First-principles data

r²SCAN gives Na3ScB2O6 [P21/c] a formation energy relative to the convex hull of 0.0 meV per atom, a cohesive energy Ec of 5.73 eV atom⁻¹ and a ρ_calc of 2.91 g/cm³.

r²SCAN gives full-Heusler Fe2TiGe [Fm-3m] a formation energy relative to the convex hull of 95 meV per atom, a cohesive energy Ec of 4.76 eV atom⁻¹ and a ρ_calc of 8.18 g/cm³.

r²SCAN+rVV10 predicts that C12H14N2O8S2 [P21/c] has a formation energy relative to the convex hull of 301 meV per atom, a cohesive energy Ec of 4.69 eV atom⁻¹ and a ρ_calc of 1.75 g/cm³.

r²SCAN predicts that CdMg2IO6 [R3] has a formation energy relative to the convex hull of 67 meV per atom, a cohesive energy Ec of 3.83 eV atom⁻¹, a ρ_calc of 5.41 g/cm³ and a formation enthalpy with spin-orbit coupling of -1.539 eV atom⁻¹.